DFT results

rhombohedral PbZnTe2 [R3m], under biaxial strain of +2% in the (0001) plane by HSE06+D3 → cell parameter a 4.437 Å, cell parameter along the c axis 25.14 Å, theoretical density 6.135 g/cm3, nearest-neighbor distance averaged over all atoms 2.798 Å, shortest Zn–neighbor distance in the first coordination shell 2.598 Å, distance from zinc to the furthest atom in its first coordination sphere 3.012 Å
monoclinic Ba10Gd2Y3Cu15O35 [P2/m] by r2SCAN → largest local moment 6.88 Bohr magnetons, volume magnetization μ0M 0.00 T, absolute spin polarisation at the Fermi level 0.00 %
monoclinic CuAsO4 [C2/m], O vacancy defect (v_O), Wyckoff position 4i (0.15, 0, 0.59) by r2SCAN+rVV10 with HSE06 band edges (remark: further charges may be stable) → no. of unpaired e⁻ (charge +2) 0.00, no. of unpaired e⁻ (charge +1) 1
Pt4ZnSi3 [Pmn21] by r2SCAN → electrical resistivity at 300 K 47 μΩ-cm
rhombohedral Ba3Cr2O8 [R-3m] by r2SCAN0 (remark: in its own antiferromagnetic order) → total magnetic moment per atom 0.0 μB/atom
orthorhombic CsKZnPb [Ama2] by PBEsol → theoretical density 4.659 g/cm3, nearest-neighbor distance averaged over all atoms 3.221 Å, cell parameter a 6.747 Å, b 8.232 Å, cell parameter along the c axis 11.41 Å, mean Zn-site bond distance (CN = 2) 2.656 Å
monoclinic LiLa(CO3)2 [C2/c], calculated at 600 K by r2SCAN → third- to second-order force ratio F3/F2 in percent at classical thermal displacements 19
orthorhombic ZrSbSe [Immm] by PBEsol → volume 23 Å³ per atom